First-principles data

When HMnO2 (space group Pmn21, No. 31) is calculated with PBEsol+U (remark: not the ground state), the magnetic moment is 1.0 μB/atom.
When LaMg2 (space group P6/mmm, No. 191) is calculated with DFT-r2SCAN, the magnetic moment is 0.0 μB/atom.
When CrMn (space group P4/mmm) is calculated with DFT-r2SCAN, the magnetic moment is 0.1 μB/atom.
When La2YP2 (space group I4mm, No. 107) is calculated with DFT-r2SCAN, the magnetic moment is 0.0 μB/atom.
When YNbO4 (yttrium orthoniobate) (space group Ima2, No. 46) is calculated with r2SCAN+U, the magnetic moment is 0.0 μB/atom.
When CoO (space group P4/nmm) is calculated with r2SCAN+U+rVV10, the magnetic moment is 0.0 μB/atom.
When SrScO(BO3) (space group Pnma) is calculated with DFT-r2SCAN, the magnetic moment is 0.0 μB/atom.
When BaEuNb2O6 (space group P4/mmm, No. 123) is calculated with DFT-r2SCAN (remark: the magnetic order is undecided), the magnetic moment is 0.7 μB/atom.
When BNH2 (space group R3m) is calculated with r2SCAN+rVV10, the magnetic moment is 0.0 μB/atom.
We ran DFT-r2SCAN on Li2SO4·H2O (space group P21, No. 4) and found that its magnetic moment is 0.0 μB/atom.
When SrB12H12 (strontium closo-dodecaborate) (space group P31c, No. 159) is calculated with DFT-r2SCAN, the magnetic moment is 0.0 μB/atom.
When LiOsIF5 (space group P-1, No. 2) is calculated with DFT-r2SCAN, the magnetic moment is 0.0 μB/atom.
We ran rev-vdW-DF2 on Ag3SI (silver sulfoiodide) (space group Pmc21, No. 26) and found that its magnetic moment is 0.0 μB/atom.
When Sn3SiS2F6 (space group P31m) is calculated with r2SCAN+rVV10, the magnetic moment is 0.0 μB/atom.
When CaLaCoO4 (space group C2/m, No. 12) is calculated with DFT-r2SCAN, the magnetic moment is 0.0 μB/atom.
We ran r2SCAN+rVV10 on CsRb2YBr6 (space group P21) and found that its magnetic moment is 0.0 μB/atom.
We ran DFT-PBE on Zr3NbCuAl (space group C2, No. 5) and found that its magnetic moment is 0.0 μB/atom.
We ran PBE+U on Sr2La2Fe4O11 (space group Amm2, No. 38) and found that its magnetic moment is 0.0 μB/atom.
We ran DFT-r2SCAN on NaTiSb (space group P4/nmm, No. 129) and found that its magnetic moment is 0.0 μB/atom.
We ran DFT-PBE on KLiS (space group P-6m2, No. 187) and found that its magnetic moment is 0.0 μB/atom.
We ran r2SCAN+rVV10 on Li2CdSe2 (space group P3m1, No. 156) and found that its magnetic moment is 0.0 μB/atom.
We ran DFT-r2SCAN on NaBaCu2Sb2 (space group P-3m1) and found that its magnetic moment is 0.0 μB/atom.
We ran r2SCAN+rVV10 on Sr2ZnH6 (space group Fm-3m) and found that its magnetic moment is 0.0 μB/atom.
We ran DFT-r2SCAN on Ag3Co3Sn2 (space group P4mm) and found that its magnetic moment is 0.6 μB/atom.
We ran DFT-r2SCAN on Th2Pt3Si5 (space group Ibam, No. 72) and found that its magnetic moment is 0.0 μB/atom.
We ran rev-vdW-DF2 on KLiBaH4 (space group I4mm, No. 107) and found that its magnetic moment is 0.0 μB/atom.
When PrMnCo4 (space group P63/mmc, No. 194) is calculated with DFT-r2SCAN (remark: 4f moments left out), the magnetic moment is 1.6 μB/atom.
We ran DFT-r2SCAN on BeF2 (space group I4132) and found that its magnetic moment is 0.0 μB/atom.
When PClF2 (space group Pnma, No. 62) is calculated with r2SCAN+D4, the magnetic moment is 0.0 μB/atom.
When AsTe3 (space group R-3m) is calculated with optB86b-vdW, the magnetic moment is 0.0 μB/atom.
When LiBiSe2 (space group Fd-3m, No. 227) is calculated with r2SCAN+rVV10, the magnetic moment is 0.0 μB/atom.
When Ba2Tl3Sn (space group P3m1, No. 156) is calculated with DFT-r2SCAN, the magnetic moment is 0.0 μB/atom.